Computed values

According to optB86b-vdW, K$_2$AuBr$_2$Cl$_2$ (Cmmm) has an electronic density of states near the Fermi level (within about 0.2 eV) of 0.435 states/eV per atom.
At the HISS level, Mg4PdCu2 (R-3m) shows an electronic density of states near the Fermi level (within about 0.2 eV) of 0.312 states/eV per atom.
At the r²SCAN level, a (010)-oriented La$_3$Pt$_2$NiZnSn$_2$ surface (Amm2) (film 12.9 angstroms in thickness) (remark: doubtful: the average over energy may be far from the value at the Fermi level itself, and can even change the other way) shows an electronic density of states near the Fermi level (within about 0.2 eV) of 0.627 states/eV per atom.
According to GGA-PBEsol, the (001) surface of PuSb (Fm-3m) (9.2 Å film) has an electronic density of states near the Fermi level (within about 0.2 eV) of 5.227 states/eV per atom, a near-E$_F$ spin polarization of 97.21 % and a largest on-site spin moment of 4.905 μB.
At the HSE06+D3(BJ) level, ordered SbGaS$_{0.5}$Se$_{2.5}$ (P$\bar{3}$m1) (uniaxial [11$\bar{2}$0] strain of -0.5%) shows an electronic density of states near the Fermi level (within about 0.2 eV) of 0.094 states/eV per atom.
According to r²SCAN, α-Sn (under biaxial strain of +4.5% in the (001) plane) has an electronic density of states near the Fermi level (within about 0.2 eV) of 0.072 states/eV per atom, a strain energy per atom of 27.38 meV per atom and an avg. in-plane stress (+ = tension) of 2.567 GPa.
At the r²SCAN level, ZrIrPdAl (F$\bar{4}$3m) shows an electronic density of states near the Fermi level (within about 0.2 eV) of 0.526 states/eV per atom, a Fermi velocity averaged over the Fermi surface of 4.822 10⁵ m/s, a free-carrier plasma energy averaged over all directions of 4.673 eV and a directionally averaged resistivity–mean free path product of 12.07 10⁻¹⁶ Ω m².
At the HSE level, YTiGe (P4/nmm) shows an electronic density of states near the Fermi level (within about 0.2 eV) of 0.726 states/eV per atom.